Within DFT-r2SCAN, YZrGa in I4/mmm (remark: the magnetic order is undecided) is found to have a net moment of 0.0 μB per formula unit.

Cu(OH)F (copper hydroxyfluoride) in Pc was studied in DFT-r2SCAN, where its magnetic moment equals 0.00 μB/formula unit.

Within PBEsol+SOC, LiMn3S4F2 in P-3m1 is found to have a magnetic moment of 11.91 μB per formula unit.

Within DFT (LDA), Ca4Fe in Pm-3m (remark: another spin order may be lower) is found to have a total magnetic moment per formula unit of 1.67 μB.

Within DFT-r2SCAN, Ti3Nb2Ga3 in P63/mcm is found to have a total magnetic moment of 0.00 μB/formula unit.

manganite (manganese oxyhydroxide) was studied in r2SCAN+rVV10, where its magnetic moment equals 0.00 μB per formula unit.

Within DFT (LDA), Ce2Zn17 in R-3m (remark: other calculations of this phase find no net moment) is found to have a total magnetic moment of 1.28 μB per formula unit.

Within r2SCAN+rVV10, TlCu3S2 in C2/m is found to have a total magnetic moment of 0.00 μB/formula unit.

Within DFT-r2SCAN, CoIr2In3 in P-3m1 (remark: another spin order may be lower) is found to have a net magnetic moment of 1.47 μB per formula unit.

UVO5 in Pbcm was studied in r2SCAN+U, where its total magnetic moment per formula unit equals 0.00 μB.

EuMg2As2 in P-3m1 was studied in DFT-r2SCAN (remark: the magnetic order is undecided), where its net magnetic moment equals 7.0 μB/formula unit.

Within PBE+U, Cs3CoO3 in P21/c (remark: another spin order may be lower) is found to have a magnetic moment of 4.00 μB/formula unit.

CdCoTc2O6 in Pmc21 was studied in r2SCAN+U, where its net magnetic moment equals 0.00 μB/formula unit.

Sr3B2N4 in Pm-3m was studied in DFT-r2SCAN, where its net moment equals 0.00 μB/formula unit.

PdCuSn in P-62m was studied in DFT-r2SCAN, where its magnetic moment equals 0.00 μB/formula unit.

In3AsTe3 in Cm was studied in DFT-HSE06, where its total magnetic moment equals 0.00 μB per formula unit.

Within DFT-r2SCAN, SrCuSb in P-6m2 is found to have a net moment of 0.00 μB/formula unit.

Within DFT-r2SCAN, CaIn3Ge4 in Im-3m is found to have a total magnetic moment of 0.00 μB per formula unit.

Within r2SCAN+rVV10, PaHfSe4 in C2/m is found to have a total magnetic moment of 0.00 μB per formula unit.

Within r2SCAN+rVV10, MgInGaTe4 in R3m is found to have a total magnetic moment of 0.00 μB/formula unit.

Within DFT-r2SCAN, AgIn2AsS2 in Cc is found to have a total spin moment of 0.00 μB per formula unit.

Ca2Al2Ge3 in C2/m was studied in DFT-r2SCAN, where its net magnetic moment equals 0.00 μB/formula unit.

Within PBE0, rock-salt BaO in Fm-3m is found to have a magnetic moment of 0.00 μB per formula unit.

Mo3S3Br in R-3 was studied in optB86b-vdW, where its net magnetic moment equals 0.00 μB/formula unit.

Within r2SCAN+rVV10, (NH2S2Cl)2(S2Cl2)(Cl2)2 in C2 is found to have a total spin moment of 0.00 μB per formula unit.

LaLuAl4 in F-43m was studied in DFT-r2SCAN, where its magnetic moment equals 0.00 μB per formula unit.

CoPdNi3 in Cm was studied in DFT-r2SCAN (remark: another spin order may be lower), where its total magnetic moment per formula unit equals 4.33 μB.

ZrCu2P2 in P-3m1 was studied in DFT-r2SCAN, where its total spin moment equals 0.00 μB per formula unit.

Within r2SCAN+rVV10, Rb7Br9 in P2/m is found to have a total magnetic moment of 0.00 μB/formula unit.

Fe5Co2Ni in I4/mmm was studied in BEEF-vdW, where its total spin moment equals 17.45 μB per formula unit.

NaTi5O4 in P63/mmc was studied in r2SCAN+rVV10 (remark: the magnetic order is undecided), where its magnetic moment equals 1.04 μB per formula unit.

Within DFT-HSE06, monoclinic praseodymium titanate (remark: 4f moments left out) is found to have a net moment of 0.00 μB/formula unit.